formula; symmetry; theory; result
ZrGeO3; R-3; r²SCAN+U+rVV10; "unit cell volume (hexagonal axes, Z = 6) 467.1 Å³; volume per atom 15.57 Å³"
Sc2Al2C2Ge; R3m; SevenNet-0 (machine-learned potential); "cell volume (hexagonal axes) 342.1 Å³; number of formula units Z 3; volume per atom 16.29 Å³"
Hf2Ni3Al5; Fm-3m; r²SCAN; "unit-cell volume 1754 Å³; number of formula units Z 12"
MgLiBi; F-43m; SevenNet-0 (machine-learned potential); unit cell volume (Z = 4) 288.6 Å³
AlCoIrNi; Pmmm; MS-PBEl; cell volume V (Z = 1) 49.10 Å³
Sc4Ir2Pt; R-3m; r²SCAN; unit cell volume (hexagonal axes, Z = 3) 396.7 Å³
RbInO2; R-3m; r²SCAN+rVV10; "unit-cell volume (hexagonal axes) 183.6 Å³; number of formula units Z 3; volume per atom 15.30 Å³"
SiO2; I41/amd; r²SCAN; unit cell volume (12 atoms) 102.4 Å³
MoRhSi; Pnma; r²SCAN; unit-cell volume (Z = 4) 167.3 Å³
KRb2Ti3P3Br6; P-62m; PBEsol; "volume of the conventional unit cell 427.9 Å³; number of atoms in the cell 15"
KV2O4(IO3)3; Ima2; HSE06; "unit cell volume 1181 Å³; number of atoms in the cell 76"
AgCuPtSn; F-43m; MACE-MPA-0 (machine-learned potential); "cell volume V (16 atoms) 270.4 Å³; volume per atom 16.90 Å³"
gamma-Ni; -; r²SCAN+rVV10; volume of the unit cell (4 atoms) 41.56 Å³
Cu3Al2; C2/m; EAM (force field); "volume of the conventional unit cell 127.2 Å³; number of formula units Z 2; volume per atom 12.72 Å³"
LiCa2NS; P4/mmm; LDA; volume of the unit cell (Z = 1) 83.22 Å³
Sr4Te3Se5; P1; PBEsol; "cell volume 368.2 Å³; number of formula units Z 1; volume per atom 30.68 Å³"
ZnSO4; F-43m; PBE; "cell volume 488.6 Å³; number of atoms in the cell 24; volume per atom 20.36 Å³"
Hf3Ga3Al4Tl2; F222; SevenNet-0 (machine-learned potential); "unit cell volume 901.5 Å³; number of atoms in the cell 48"
ScHfYTi5; Amm2; MACE-MPA-0 (machine-learned potential); "unit cell volume 319.1 Å³; number of atoms in the cell 16; volume per atom 19.95 Å³"
thortveitite-type In2Si2O7; -; PBEsol; volume of the unit cell (Z = 2) 265.2 Å³
Co3Si; Pm-3m; r²SCAN; unit cell volume (Z = 1) 43.44 Å³
CaPdO3; C2/m; MACE-MPA-0 (machine-learned potential); conventional cell volume (Z = 4) 263.7 Å³
Heusler Pd2ZrAl; Fm-3m; BLYP; "unit cell volume 281.4 Å³; number of formula units Z 4; volume per atom 17.59 Å³"
Ir2Pt; P-3m1; OFR2; "cell volume 43.41 Å³; number of atoms in the cell 3; volume per atom 14.47 Å³"
Ta2Be3C4; P63/mmc; r²SCAN; "unit cell volume 170.6 Å³; number of atoms in the cell 18"
ThSb2; I4/mmm; r²SCAN+rVV10; "conventional cell volume 353.0 Å³; number of formula units Z 4"
InTiTaO6; P21/c; r²SCAN; "volume of the unit cell 414.4 Å³; number of atoms in the cell 36"
Sc4In3Ge; Pmm2; r²SCAN; "cell volume V 183.8 Å³; number of atoms in the cell 8"
KTlSiS3; C2/m; r²SCAN+rVV10; "volume of the unit cell (Z = 4) 634.8 Å³; volume per atom 26.45 Å³"
C4H5N3O2; P1; rVV10; "unit cell volume (Z = 1) 129.7 Å³; volume per atom 9.263 Å³"
CeRuPO; P4/nmm; MACE-MPA-0 (machine-learned potential); "volume of the conventional unit cell 128.6 Å³; number of formula units Z 2"
perovskite RbCoF3; -; RPBE; cell volume (5 atoms) 77.70 Å³